1. AlB2-type VB2 (P6/mmm): LDA lowest optical-branch frequency at the BZ center (negative for an imaginary mode) 496.4 cm-1
2. amorphous Si71Sr19La10 oxide: r2SCAN+rVV10 (remark: a learned potential made the glass) harmonic specific heat at 100 K 0.236 J/g·K, harmonic specific heat at 150 K 0.347 J/g·K, harmonic specific heat at 200 K 0.436 J/g·K, harmonic specific heat at 250 K 0.508 J/g·K, harmonic specific heat at room temperature 0.568 J/g·K, harmonic specific heat at 400 K 0.657 J/g·K
3. L10 TaIr: HSE06 calculated energy band gap 0.00 eV
4. zinc platinocyanide (P42/mcm), (100) surface plane, terminated by a half-occupied layer of Zn over 2 N: r²SCAN E_surf 0.33 J/m²